{"formula": "RaSeS2", "sg": "P-421m", "xc": "r2SCAN+rVV10", "distance to the next valence band [eV]": 0.00}